Calculated properties

* SrCoPdGa (Pmm2, #25), m/n superlattice, m = 1, n = 1: MACE-MPA-0 (machine-learned potential) VRH shear modulus G 20.05 GPa, VRH Young's modulus 51.68 GPa, maximum zone-centre vibrational frequency of the computational cell 243.9 cm⁻¹, ν_H 0.289, longitudinal sound speed in the polycrystalline material 3.298 km/s, speed of sound (shear waves, polycrystal) 1.797 km/s
* YZrZnCd (I4/mmm, #139): PET-MAD-S 1.6 (machine-learned potential) VRH shear modulus G 17.02 GPa, VRH Young's modulus 47.44 GPa, maximum zone-centre vibrational frequency of the computational cell 178.6 cm⁻¹, enthalpy of mixing ΔH_mix from the P4/mmm end members YZrZn₂ and YZrCd₂ 35.65 meV atom⁻¹, ν_H 0.394, longitudinal sound speed in the polycrystalline material 3.800 km/s
* NaEuAs2O7 (C2): DFT-r2SCAN formation energy from the elements -1.97 eV atom⁻¹
* Mn₄P₃ (C2/m, #12), pressurized to 12 GPa: DFT-r2SCAN DOS near E_F (about ±0.4 eV) 0.460 states/eV per atom, spin polarization around the Fermi energy -20.32 %, maximum site-projected spin moment 2.791 μB
* ordered Ta₅Mo₀.₅W₀.₅ (C2/m, #12), +1.5% equibiaxial strain in (001): DFT-r2SCAN softest optical mode frequency at q = 0 (negative if unstable) 61.89 cm⁻¹
* TiGa₇ (Fm3̄m, #225): HSEsol (remark: without LO-TO splitting) highest optical phonon frequency at Γ 218 cm⁻¹
* Cs2Pd3 (C2/m), (001) surface: DFT-r2SCAN γ_surf 0.05 J m⁻²
* (100) HP2-SiS₂ surface (P2₁/c, #14), 2 S termination above Si, from the bulk band edges: DFT-HSE06 E_vac − E_VBM 7.71 eV
* Y₂FeAl₄Ge₂ (I4/mmm, #139): DFT-r2SCAN net magnetization 0.00 μB/atom
* Cd₄Te₂SeS (I4̄2m, #121), H at an interstitial site: DFT-HSE06 E(0/1+) - E_VBM 1.36 eV, E_CBM - E(0/1+) 0.01 eV
* ordered CsSe₁.₅S₀.₅ (P2₁/c, #14): r²SCAN+rVV10 bulk modulus B_0 13 GPa
* Cr₃(P₂O₇)₂ (P1̄, #2): r²SCAN+U saturation magnetization 0.099 T
* Ti₂Tc₂NiPdAl₂ (P4̄m2, #115), m/n superlattice, m = 1, n = 1: DFT-r2SCAN ρ_calc 7.600 g/cc, mean nearest-neighbour distance 2.617 angstrom, lattice parameter along the a axis 4.288 angstrom, lattice parameter c 6.067 angstrom, mean bond length at the Pd site for 8-fold coordination 2.644 angstrom, mean bond length at the Ni site for 8-fold coordination 2.608 angstrom
* Tl3Y5O12 (Pba2): DFT-HSE06 formation energy from the elements -2.53 eV atom⁻¹
* NaZnPO₄ (P2₁/c, #14), O monovacancy, Wyck. 4e, frac. coords 0.31 0.64 0.09, defect's lowest-energy growth limit: r²SCAN with HSE06 band edges (remark: further charges may be stable) formation energy with the Fermi level at midgap 1.30 eV
* Ni₇Sb (P6̄m2, #187): SevenNet-0 (machine-learned potential) second-order elastic constant C44 47.59 GPa, ν_H 0.377, longitudinal sound speed in the polycrystalline material 5.416 km/s, speed of sound (shear waves, polycrystal) 2.403 km/s, Debye temperature (elastic) 354.8 K